Simulation summary

Task: estimate the r2SCAN result for FeMo₅W₆ (#2).
Answer: energy above hull (E_hull) 64 meV atom⁻¹, E_coh per atom 6.66 eV/atom, total DOS at the Fermi energy 0.41 per eV per atom, unrenormalized Sommerfeld coefficient γ0 11.8 mJ/(mol K²), volumetric mass density 14.59 g/cm^3 and formation energy with SOC 0.065 eV/atom

Q: What does r2SCAN give for La3GaAl3 (C2/m)?
A: The energy above hull (E_hull) is 60 meV atom⁻¹, the E_coh per atom is 4.13 eV/atom, the total DOS at the Fermi energy is 0.51 per eV per atom, the unrenormalized Sommerfeld coefficient γ0 is 8.40 mJ/(mol K²) and the volumetric mass density is 5.02 g/cm^3.

Task: estimate the PBEsol+DMFT result for Gd2Rh3Al (R-3m) (at 5 GPa).
Answer: electronic heat capacity coefficient 5.682 mJ/(mol K²)

Q: What does PBEsol+DMFT give for Co₂SnZn (#139)?
A: The electronic heat capacity coefficient is 14.936 mJ/(mol K²).

Task: estimate the PBEsol+DMFT result for CaRh₂Sn₇ (#139).
Answer: electronic heat capacity coefficient 9.30 mJ/(mol K²)

Q: What does PBEsol+DMFT give for PtS₆VZr (#156)?
A: The electronic heat capacity coefficient is 46.251 mJ/(mol K²).

Task: estimate the r2SCAN+U result for trititanium pentoxide (Ti3O5) (#12).
Answer: constant-volume heat capacity at 50 K 11.2 J/(mol K), constant-volume heat capacity at 100 K 48.0 J/(mol K), constant-volume heat capacity at 200 K 114.4 J/(mol K), constant-volume heat capacity at 298 K 149.6 J/(mol K), constant-volume heat capacity at 600 K 184.0 J/(mol K) and constant-volume heat capacity at 1000 K 193.6 J/(mol K)
Experimentally, it has a heat capacity of 154.8 J/(mol K) (298 K).

Task: estimate the r2SCAN result for GeIrLa (#109).
Answer: energy above hull (E_hull) 6 meV atom⁻¹, E_coh per atom 5.92 eV/atom, total DOS at the Fermi energy 0.38 per eV per atom, unrenormalized Sommerfeld coefficient γ0 2.70 mJ/(mol K²), volumetric mass density 9.85 g/cm^3 and formation energy with SOC -0.930 eV/atom

Q: What does r2SCAN+DMFT at 600 K give for BiO₇Ru₂ (#24)?
A: The magnetic-ion character at the poorer band edge in DMFT, set to 0 if gapless or if a wide band determines the gap is 0.00 % and the electronic heat capacity coefficient by DMFT is 29.3 mJ/(mol K²).

Task: estimate the PBEsol+DMFT result for Pd₂Ti₃ (#123).
Answer: electronic heat capacity coefficient 17.265 mJ/(mol K²)

Q: What does r2SCAN give for Co₃Fe₂ (#139)?
A: The vibrational entropy at 50 K is 3.5 J/(mol K), the vibrational entropy at 100 K is 25.0 J/(mol K), the vibrational entropy at 200 K is 80.0 J/(mol K), the vibrational entropy at 298 K is 122.5 J/(mol K), the vibrational entropy at 600 K is 205.0 J/(mol K) and the vibrational entropy at 1000 K is 267.5 J/(mol K).

Task: estimate the PBEsol+DMFT result for MoRh2Zn (I4/mmm) (on the lattice of TaRh2Zn).
Answer: electronic heat capacity coefficient 12.356 mJ/(mol K²)

Q: What does r2SCAN give for Au₆CaSn₄Sr₃ (#166)?
A: The energy above hull (E_hull) is 34 meV atom⁻¹, the E_coh per atom is 3.62 eV/atom, the total DOS at the Fermi energy is 0.35 per eV per atom, the unrenormalized Sommerfeld coefficient γ0 is 11.5 mJ/(mol K²), the volumetric mass density is 9.43 g/cm^3 and the formation energy with SOC is -0.689 eV/atom.

Task: estimate the r2SCAN+U result for MgV2O5 (Cmcm).
Answer: constant-volume heat capacity at 50 K 16.8 J/(mol K), constant-volume heat capacity at 100 K 52.0 J/(mol K), constant-volume heat capacity at 200 K 111.2 J/(mol K), constant-volume heat capacity at 298 K 144.0 J/(mol K), constant-volume heat capacity at 600 K 180.8 J/(mol K) and constant-volume heat capacity at 1000 K 192.0 J/(mol K)

Task: estimate the r2SCAN, quasi-harmonic to first order, at constant pressure, with the electrons' part, if any result for TcW₄ (#87).
Answer: constant-pressure heat capacity Cp at room temperature computed with the r2SCAN functional 122.0 J/(mol K)

Q: What does PBEsol give for Al₂As₂GaSb (#119)?
A: The lowest optical-branch frequency at the BZ center (negative for an imaginary mode) is 64.07 cm⁻¹, the mean coefficient of linear thermal expansion at room temperature is 4.763 ppm/°C, the macroscopic Grüneisen parameter at room temperature is 0.598, the heat capacity Cp at room temperature is 136.80 J/(mol K) and the 298.15 K entropy is 189.78 J/(mol K).

Q: What does PBEsol+DMFT give for As₂O₈RuTi (#38)?
A: The electronic heat capacity coefficient is 11.86 mJ/(mol K²).

Q: What does r2SCAN give for Fe₂Ni₆Pt (#12)?
A: The energy above hull (E_hull) is 49 meV atom⁻¹, the E_coh per atom is 4.89 eV/atom, the total DOS at the Fermi energy is 0.84 per eV per atom, the unrenormalized Sommerfeld coefficient γ0 is 17.91 mJ/(mol K²), the volumetric mass density is 10.63 g/cm^3 and the formation energy with SOC is -0.116 eV/atom.

Q: What does r2SCAN give for stoichiometric NiZn?
A: The relative volume change upon formation from the pure elements is -7.31 %, the ΔfH is -49.0 kJ/mol, the energy relative to competing phases is -30 kJ/mol, the elastic modulus (E) is 187 GPa, the modulus of hydrostatic compression is 170 GPa and the isotropic shear modulus G is 71 GPa.

Task: estimate the r2SCAN, quasi-harmonic to first order, at constant pressure, with the electrons' part, if any result for HfO₄Pt (#10).
Answer: constant-pressure heat capacity Cp at room temperature computed with the r2SCAN functional 111.0 J/(mol K)

Task: estimate the r2SCAN result for MgZrRh4Zn2 (P4/mmm).
Answer: energy above hull (E_hull) 0.0 meV atom⁻¹, E_coh per atom 4.70 eV/atom, total DOS at the Fermi energy 0.35 per eV per atom, unrenormalized Sommerfeld coefficient γ0 6.64 mJ/(mol K²) and volumetric mass density 9.35 g/cm^3

Q: What does r2SCAN give for MnPd4Au (C2/m)?
A: The energy above hull (E_hull) is 8 meV atom⁻¹, the E_coh per atom is 4.12 eV/atom, the total DOS at the Fermi energy is 0.43 per eV per atom, the unrenormalized Sommerfeld coefficient γ0 is 6.06 mJ/(mol K²), the volumetric mass density is 12.23 g/cm^3 and the formation energy with SOC is -0.285 eV/atom.

Q: What does r2SCAN give for stoichiometric Co₃Sn₂?
A: The relative volume change upon formation from the pure elements is -12.1 %, the ΔfH is 13.95 kJ/mol, the energy relative to competing phases is 18.5 kJ/mol, the elastic modulus (E) is 132 GPa, the modulus of hydrostatic compression is 124 GPa and the isotropic shear modulus G is 50 GPa.

Q: What does r2SCAN give for AlCu₅Pd₆ (#65)?
A: The energy above hull (E_hull) is 0.0 meV atom⁻¹, the E_coh per atom is 4.31 eV/atom, the total DOS at the Fermi energy is 0.23 per eV per atom, the unrenormalized Sommerfeld coefficient γ0 is 6.6 mJ/(mol K²) and the volumetric mass density is 10.23 g/cm^3.

Q: What does r2SCAN give for AuCuLaSn₂ (#129)?
A: The energy above hull (E_hull) is 0.0 meV atom⁻¹, the E_coh per atom is 4.14 eV/atom, the total DOS at the Fermi energy is 0.37 per eV per atom, the unrenormalized Sommerfeld coefficient γ0 is 4.40 mJ/(mol K²), the volumetric mass density is 9.28 g/cm^3 and the formation energy with SOC is -0.588 eV/atom.

Task: estimate the r2SCAN result for Al₇La₃Ni₂ (#166).
Answer: energy above hull (E_hull) 27 meV atom⁻¹, E_coh per atom 4.42 eV/atom, total DOS at the Fermi energy 0.49 per eV per atom, unrenormalized Sommerfeld coefficient γ0 13.9 mJ/(mol K²) and volumetric mass density 5.12 g/cm^3

Task: estimate the self-consistent phonons (a learned potential corrected by r2SCAN+rVV10, on DFT's structure as the potential relaxed it when warm) result for AuBa₃O₄ (#51) (temperature: 300).
Answer: vibrational free energy F_vib at room temperature (SCPH, r²SCAN-corrected ML potential) -11.7 meV atom⁻¹, vibrational entropy at room temperature from SCPH with an r2SCAN-corrected machine-learning potential 252.8 J/(mol K), temperature above which the structure is dynamically stable by SCPH with a machine-learning potential corrected to r2SCAN 0.0 K and anharmonicity measure σ^A at room temperature without zero-point motion (SCPH, r2SCAN-corrected potential) 0.20

Task: estimate the r2SCAN result for AlNb₂Ti₆ (#12).
Answer: energy above hull (E_hull) 75 meV atom⁻¹, E_coh per atom 5.01 eV/atom, total DOS at the Fermi energy 0.99 per eV per atom, unrenormalized Sommerfeld coefficient γ0 20.97 mJ/(mol K²) and volumetric mass density 5.37 g/cm^3

Task: estimate the r2SCAN+U result for CuO₆RuSr₂ (#87).
Answer: energy above hull (E_hull) 15 meV atom⁻¹, total DOS at the Fermi energy 0.47 per eV per atom, unrenormalized Sommerfeld coefficient γ0 11.2 mJ/(mol K²) and volumetric mass density 5.96 g/cm^3

Q: What does r2SCAN give for AsPdSm (#186)?
A: The energy above hull (E_hull) is 0.0 meV atom⁻¹, the total DOS at the Fermi energy is 0.23 per eV per atom, the unrenormalized Sommerfeld coefficient γ0 is 1.65 mJ/(mol K²) and the volumetric mass density is 8.83 g/cm^3.

Q: What does r2SCAN, quasi-harmonic to first order, at constant pressure, with the electrons' part, if any give for Al₃MnNi₄ (#166)?
A: The constant-pressure heat capacity Cp at room temperature computed with the r2SCAN functional is 185.6 J/(mol K).

Q: What does r2SCAN give for PtSi₂Zr₆ (#189)?
A: The energy above hull (E_hull) is 78 meV atom⁻¹, the E_coh per atom is 6.21 eV/atom, the total DOS at the Fermi energy is 0.86 per eV per atom, the unrenormalized Sommerfeld coefficient γ0 is 18.27 mJ/(mol K²), the volumetric mass density is 7.35 g/cm^3 and the formation energy with SOC is -0.752 eV/atom.